formula & symmetry & method & result \\
\hline
CaMg$_{6}$Cu$_{6}$ & Immm & r2SCAN meta-GGA & cell volume (Z = 2) 434.2 Å³ \\
AgCd2GaTe4 & Pm & DFT (PBEsol) & cell volume (8 atoms) 257.0 Å³ \\
LaCF & C2/m & rev-vdW-DF2 & cell volume 196.7 Å³; number of formula units Z 4; volume per atom 16.39 Å³ \\
TaAl & P4/nmm & OFR2 & cell volume (4 atoms) 68.07 Å³ \\
LaIn$_{3}$Bi$_{2}$ & C2/c & DFT (PBEsol) & cell volume (Z = 4) 673.0 Å³; volume per atom 28.04 Å³ \\
TiAgCu & I4mm & BEEF-vdW & cell volume (Z = 2) 94.67 Å³ \\
ZrPd$_{3}$Hg$_{4}$ & I4/mmm & MACE-MPA-0 (machine-learned potential) & cell volume (16 atoms) 306.9 Å³ \\
LaP$_{3}$O$_{9}$ & P2$_{1}$/c & r2SCAN meta-GGA & cell volume (52 atoms) 728.0 Å³ \\
Zr(IO$_{3}$)$_{4}$ & P4/n & r²SCAN+rVV10 & cell volume (34 atoms) 516.5 Å³ \\
BaCdO2 & P4/nmm & DFT (PBEsol) & cell volume (8 atoms) 140.2 Å³ \\
ZrNbW$_{2}$Ge$_{2}$ & P4mm & HSE06 hybrid DFT & cell volume (Z = 1) 101.5 Å³ \\
NiSeS & Pmn2$_{1}$ & r2SCAN meta-GGA & cell volume 102.7 Å³; number of atoms in the cell 6 \\
Ag$_{2}$In$_{2}$SeS$_{3}$ & C2 & PET-OMat-S (machine-learned potential) & cell volume 417.4 Å³; number of formula units Z 2 \\
Mn2PtPdNi4 & Pmm2 & DFT (PBEsol) & cell volume 96.46 Å³; number of atoms in the cell 8 \\
Ag$_{8}$InAl$_{2}$ & P-1 & r2SCAN meta-GGA & cell volume 195.8 Å³; number of atoms in the cell 11 \\
BS & P-3m1 & HSE06+D3 & cell volume (Z = 2) 55.82 Å³ \\
Ni$_{4}$MnFe$_{3}$ & I4/mmm & PET-OMat-S (machine-learned potential) & cell volume 180.5 Å³; number of atoms in the cell 16 \\
LiAg2Tl & I4/mmm & SevenNet-l3i5 (machine-learned potential) & cell volume 152.7 Å³; number of atoms in the cell 8 \\
AgCuIn$_{2}$S$_{4}$ & I-42m & SevenNet-l3i5 (machine-learned potential) & cell volume 374.6 Å³; number of atoms in the cell 16 \\
alpha-Co & P6$_{3}$/mmc & r2SCAN meta-GGA & cell volume 21.22 Å³; number of atoms in the cell 2 \\
ZrN & F-43m & r2SCAN meta-GGA & cell volume 122.1 Å³; number of formula units Z 4 \\
Sr$_{8}$RuIr$_{3}$ & Pm-3m & PET-OMat-S (machine-learned potential) & cell volume 385.0 Å³; number of formula units Z 1 \\
HgMgTe$_{2}$ & R3m & PET-OMat-S (machine-learned potential) & cell volume (hexagonal axes) 427.9 Å³; number of formula units Z 3 \\
WCoP & P-62m & SOGGA & cell volume (Z = 3) 106.3 Å³ \\
CdSbSe$_{2}$Cl & C2/m & r²SCAN+D3(BJ)-ATM & cell volume 527.5 Å³; number of formula units Z 4 \\
BeH$_{2}$ & P4$_{2}$/mnm & DFT (PBEsol) & cell volume 33.37 Å³; number of formula units Z 2; volume per atom 5.561 Å³ \\
CsGaO$_{2}$ & I-42d & r²SCAN+rVV10 & cell volume (Z = 4) 280.0 Å³ \\
Li2S & P63/mmc & DFT (PBE) & cell volume 84.95 Å³; number of formula units Z 2; volume per atom 14.16 Å³ \\
W$_{8}$Sb$_{16}$O$_{47}$S & P1 & r²SCANh & cell volume (Z = 1) 1045 Å³ \\
Hf$_{2}$ZrAgN & P4/mmm & HISS & cell volume (5 atoms) 86.29 Å³ \\
MoCu & P4/mmm & r2SCAN meta-GGA & cell volume 27.13 Å³; number of formula units Z 1 \\
Hf$_{6}$CN & P312 & r2SCAN meta-GGA & cell volume (Z = 1) 141.3 Å³ \\